DFT results

ordered Mg0.25Cd0.75O [P-43m] was studied in RPBE, where its cell volume V equals 130.0 Å³, its number of atoms in the cell equals 8 and its volume per atom equals 16.26 Å³.

CuPdTa3 [I4mm] was studied in r2SCAN, where its unit cell volume equals 161.0 Å³, its number of atoms in the cell equals 10 and its volume per atom equals 16.10 Å³.

CsCd4P2As [P4/mmm] was studied in HSE06, where its cell volume V (8 atoms) equals 218.7 Å³.

Within r2SCAN+rVV10, Nb4LaNaO12 [I4/mmm] is found to have a volume of the unit cell of 485.6 Å³, a number of atoms in the cell of 36 and a volume per atom of 13.49 Å³.